| Crystal | Space group | Method | Result |
|---|---|---|---|
| BaSi4O9 | P321 | r2SCAN | principal component of the electric field gradient at the barium site 17.6 ×10²¹ V/m²; η_Q(Ba) 0.50; magnitude of e²qQ/h at the Ba site 100 MHz; highest zero-field quadrupole resonance frequency of the Ba nuclei 52.3 MHz |
| KBiGa2I6 | R3 | r²SCAN+rVV10 | principal component of the electric field gradient at the potassium site 0.083 ×10²¹ V/m²; η_Q(K) 0.00; magnitude of e²qQ/h at the K site 0.122 MHz; highest zero-field quadrupole resonance frequency of the K nuclei 0.061 MHz; principal component of the electric field gradient at the bismuth site -0.61 ×10²¹ V/m²; η_Q(Bi) 0.00 |
| intermetallic TiCr₃Pd₁₂ | P4/mmm | r2SCAN | principal component of the electric field gradient at the titanium site -0.42 ×10²¹ V/m²; η_Q(Ti) 0.00; magnitude of e²qQ/h at the Ti site 2.51 MHz; highest zero-field quadrupole resonance frequency of the Ti nuclei 0.537 MHz |
| CdInSnBr₅ (cadmium indium tin bromide) | C2/c | r²SCAN+rVV10 | principal component of the electric field gradient at the cadmium site -4.26 ×10²¹ V/m²; η_Q(Cd) 0.09; principal component of the electric field gradient at the indium site 6.46 ×10²¹ V/m²; η_Q(In) 0.24; magnitude of e²qQ/h at the In site 121 MHz; highest zero-field quadrupole resonance frequency of the In nuclei 20.0 MHz |
| Cs2LiFe(CN)6 | Fm-3m | r2SCAN | principal component of the electric field gradient at the cesium site -0.41 ×10²¹ V/m²; η_Q(Cs) 0.00; magnitude of e²qQ/h at the Cs site 0.034 MHz; highest zero-field quadrupole resonance frequency of the Cs nuclei 0.007 MHz; principal component of the electric field gradient at the lithium site 0.00 ×10²¹ V/m²; principal component of the electric field gradient at the iron site 12.0 ×10²¹ V/m² |
| Cs₃Pb₄F₁₂ (cesium lead fluoride) | Im3̄m | r2SCAN | principal component of the electric field gradient at the cesium site 3.71 ×10²¹ V/m²; η_Q(Cs) 0.00; magnitude of e²qQ/h at the Cs site 0.307 MHz; highest zero-field quadrupole resonance frequency of the Cs nuclei 0.066 MHz; principal component of the electric field gradient at the lead site 8.07 ×10²¹ V/m²; η_Q(Pb) 0.00 |
| Sr₂Rh₃Si (strontium rhodium silicide) | R3̄m | r2SCAN | principal component of the electric field gradient at the silicon site -2.70 ×10²¹ V/m²; η_Q(Si) 0.00 |
| intermetallic Pd₈Pt₂Cu | C2/m | r2SCAN | principal component of the electric field gradient at the copper site 0.43 ×10²¹ V/m²; η_Q(Cu) 0.56; magnitude of e²qQ/h at the Cu site 2.27 MHz; highest zero-field quadrupole resonance frequency of the Cu nuclei 1.19 MHz |
| intermetallic RuRhAl₂ | P4/mmm | r2SCAN | principal component of the electric field gradient at the aluminum site 0.80 ×10²¹ V/m²; η_Q(Al) 0.91; magnitude of e²qQ/h at the Al site 2.84 MHz; highest zero-field quadrupole resonance frequency of the Al nuclei 0.762 MHz |
| YRh₃As (yttrium rhodium arsenide) | I4mm | r2SCAN | principal component of the electric field gradient at the yttrium site 3.38 ×10²¹ V/m²; η_Q(Y) 0.00; principal component of the electric field gradient at the arsenic site -8.74 ×10²¹ V/m²; η_Q(As) 0.00; magnitude of e²qQ/h at the As site 65.7 MHz; highest zero-field quadrupole resonance frequency of the As nuclei 32.8 MHz |
| CaPd2Cu3 | P6/mmm | r2SCAN | principal component of the electric field gradient at the calcium site 4.00 ×10²¹ V/m²; η_Q(Ca) 0.00; magnitude of e²qQ/h at the Ca site 3.95 MHz; highest zero-field quadrupole resonance frequency of the Ca nuclei 0.846 MHz; principal component of the electric field gradient at the palladium site -4.54 ×10²¹ V/m²; η_Q(Pd) 0.00 |
| La12ScAl3 | P4/mmm | r2SCAN | principal component of the electric field gradient at the scandium site -0.74 ×10²¹ V/m²; η_Q(Sc) 0.00; magnitude of e²qQ/h at the Sc site 3.95 MHz; highest zero-field quadrupole resonance frequency of the Sc nuclei 0.847 MHz |